DFT results

| crystal | space group | system | functional | remark | result |
|---|---|---|---|---|---|
| Ga$_3$Ca$_2$Si | Pmm2, orthorhombic | - | r2SCAN | - | G 47 GPa; elastic modulus (E) 110 GPa |
| CrKP$_2$O$_7$ | P2$_1$/c, monoclinic | - | r²SCAN+U | - | magnitude of C$_Q$(Cr) 1.66 MHz; highest zero-field quadrupole resonance frequency of the Cr nuclei 0.910 MHz |
| Ba$_8$Sb$_4$OF$_2$ | I4/mmm, tetragonal | - | r²SCAN+rVV10 | - | linear pressure coefficient of E$_g$ -39.9 meV/GPa; theoretical volume deformation potential of the band gap a$_V$ 1.60 eV; theoretical dE_g^dir/d ln V 1.60 eV; B 40.1 GPa |
| BiCu$_2$Tl | Pmmn, orthorhombic | - | PET-OMat-S (machine-learned potential) | - | lowest optical-branch frequency at the BZ center (negative for an imaginary mode) 28.07 cm⁻¹ |
| strontium thioindate | Cccm, orthorhombic | - | r²SCAN+rVV10 | - | enthalpy of formation -1.28 eV/atom |
| AuBiCeSrO$_6$ | P2/m, monoclinic | - | r2SCAN | - | mass density 8.17 g/cm^3; cohesive energy E$_c$ 4.97 eV/atom |
| Sn$_4$ZnV | P4/mcc, tetragonal | - | r2SCAN | elastically unstable | mass density 7.50 g/cm^3 |
| dicopper oxide | Fd$\bar{3}$m, cubic | - | r2SCAN | elastically unstable | C11 57.9 GPa; C12 58.9 GPa; C44 -1.5 GPa |
| Cr5NiS8 | P2/m | - | r2SCAN | - | theoretical energy band gap 0.00 eV |
| PtRhW | Imm2, orthorhombic | - | r2SCAN | - | plasma energy 6.48 eV; √⟨v_F²⟩ 6.71 ×10⁵ m/s; ρ$_0$ × λ 8.23 ×10⁻¹⁶ Ω m²; lowest Drude plasma frequency 4.12 eV; maximum Drude plasma frequency 8.65 eV; product of bulk resistivity and mean free path (ρ$_{0λ}$) along the optimal axis 4.57 ×10⁻¹⁶ Ω m² |
| Zn$_4$Se$_3$S | P$\bar{4}$3m, cubic | temperature: 300, grain: 20, mass of: S, mass: 16.0 | Boltzmann equation in the hybrid HSE06, with S's mass set to 16 | - | HSE06 mean phonon thermal conductivity κ$_{ph}$ from the Boltzmann transport equation for 20 nm grains at 300 K with the mass of one atomic species altered 3.33 W/m·K |
| YTiSb | P4/nmm | - | r²SCAN+SOC | - | N(E) within ~0.2 eV of E$_F$ 0.912 states/eV per atom |
| AgHg2Br6 | C2/c | - | r²SCAN+rVV10 | - | enthalpy of formation -0.41 eV/atom |
| Ni$_9$CoMn$_2$ | P4/mmm, tetragonal | - | r2SCAN | - | incompressibility 190 GPa |
| IrTi$_4$Zr | C2/m, monoclinic | - | SG4 | doubtful: it includes the strain energy of another functional's geometry | enthalpy of formation -0.35 eV/atom |
| TiZr$_3$Te$_8$ | R$\bar{3}$m, rhombohedral | - | TASK | doubtful | N(E) within ~0.4 eV of E$_F$ 0.222 states/eV per atom |